Calculated properties

| Crystal | Space group | System | Method | Remark | Result |
|---|---|---|---|---|---|
| Y$_{3}$Cu$_{2}$ | Cmmm | - | DFT (r2SCAN) | - | bare conduction-electron plasma energy E$_{p}$ 3.02 eV; minimum Drude plasma frequency over polarization directions 2.53 eV; first (lowest) plasmon energy 12.22 eV; −ε′/ε″ (633 nm) 0.40; solar absorptance of an opaque sample 41 %; luminous transmittance T$_{lum}$ for a 10 nm thin film 38 % |
| Na$_{3}$Mg$_{2}$CoO$_{6}$ | C2/m | - | hybrid DFT (HSE06) | - | maximum absolute local magnetic moment on Co (atomic-sphere integration) 2.00 μ_B |
| C$_{22}$H$_{24}$S$_{2}$ | P-1 | - | r²SCAN+rVV10 | - | m$_{h}$* along a 1.2 m₀ |
| Sc$_{3}$Mg$_{2}$Os | P-3m1 | (0001)-oriented surface | DFT (r2SCAN) | - | vacuum work function 3.60 eV |
| ZrSiC$_{2}$ | Pmm2 | - | DFT-PBEsol | without LO-TO splitting | highest-frequency Γ mode without LO–TO splitting 1104 cm⁻¹ |
| MgTi3N4 | Pm-3m | - | DFT (r2SCAN) | - | 633 nm reflectivity contrast between light polarizations 0 points; average interband ε$_{2}$ from 800 to 2500 nm 4.1; ⟨σ$_{abs}$⟩/V over the 700–1350 nm band for a small sphere in H₂O 21.4 μm² per μm³; ⟨σ$_{abs}$⟩/V over the 400–700 nm band for a small sphere in H₂O 12.8 μm² per μm³ |
| ordered Ge$_{0.5}$Si$_{0.5}$O$_{2}$ | I4$_{1}$md | +1% uniaxial strain along [110] | DFT-PBEsol | - | lowest ω$_{opt}$(Γ) (< 0 if imaginary) 185.1 cm⁻¹; average κ$_{L}$ at room temperature 29.08 W/m-K; κ$_{L}$ perpendicular to c at room temperature 25.35 W/m-K; c-axis component of the lattice thermal conductivity tensor at room temperature 36.55 W/m-K; Tr(κ$_{L}$)/3 at room temperature with zero isotopic mass variance 30.07 W/m-K |
| Ga$_{4}$TiO$_{8}$ | C2/m | Nb$_{\mathrm{Ti}}$ | DD-RSH-CAM | further charges may be stable | charge-state transition level (+1/0) referenced to the VBM 4.34 eV; charge-state transition level (+1/0) under the CBM 1.52 eV; charge-state transition level (0/-1) referenced to the VBM 5.49 eV; charge-state transition level (0/-1) under the CBM 0.36 eV |
| VWMn$_{4}$ | P-3m1 | - | DFT (r2SCAN) | - | average volume per atom 11.8 Å³ per atom |
| Sr$_{12}$Sn$_{4}$N$_{3}$ | P4/mmm | - | DFT (r2SCAN) | - | ⟨q$_{Bader}$⟩(Sr) 1.29 e; ⟨q$_{Bader}$⟩(Sn) -2.26 e; ⟨q$_{Bader}$⟩(N) -2.00 e |
| ordered In$_{0.2}$Ga$_{0.4}$Al$_{0.4}$Sb | I-4m2 | - | DFT (r2SCAN) | - | m$_{e}$* 0.06 m₀ |
| Hf$_{3}$Si$_{2}$ | P4/mbm | - | DFT (r2SCAN) | - | average second-order on-site IFC of Hf atoms 187 N/m; average second-order on-site IFC of Si atoms 180 N/m |
| ZrCoRuSi$_{2}$ | I-4m2 | - | DFT (r2SCAN) | - | magnitude of C$_{Q}$(Co) 15.8 MHz; position of the highest-frequency peak in the cobalt NQR spectrum 3.39 MHz; electric field gradient (EFG) V$_{zz}$ at ruthenium nuclei 2.81 ×10²¹ V/m²; asymmetry parameter of the electric field gradient at Ru 0.00; magnitude of C$_{Q}$(Ru) 31.3 MHz; position of the highest-frequency peak in the ruthenium NQR spectrum 9.39 MHz |
| CaPd$_{4}$AlSn$_{2}$ | R-3m | - | DFT (r2SCAN) | - | small-sphere absorption in water over the 400–700 nm range 30 μm²/μm³; small-sphere absorption in water over the 700–1350 nm range 5.2 μm²/μm³ |
| Bi$_{6}$SeO$_{12}$ | R-3 | mobile electrons | HSE06+SOC | - | absolute Seebeck coefficient S(T = 600 K) at doping level N = 1e+18 cm⁻³ -659 uV/K; absolute Seebeck coefficient S(T = 600 K) at doping level N = 1e+19 cm⁻³ -460 uV/K; absolute Seebeck coefficient S(T = 600 K) at doping level N = 1e+20 cm⁻³ -262 uV/K; absolute Seebeck coefficient S(T = 600 K) at doping level N = 1e+21 cm⁻³ -77 uV/K |
| Bi2Ta6O19 | P63/mcm | - | DFT (r2SCAN) | - | electric field gradient (EFG) V$_{zz}$ at bismuth nuclei 7.89 ×10²¹ V/m²; asymmetry parameter of the electric field gradient at Bi 0.00; magnitude of C$_{Q}$(Bi) 80.5 MHz; position of the highest-frequency peak in the bismuth NQR spectrum 13.4 MHz; electric field gradient (EFG) V$_{zz}$ at tantalum nuclei 26.2 ×10²¹ V/m²; asymmetry parameter of the electric field gradient at Ta 0.34 |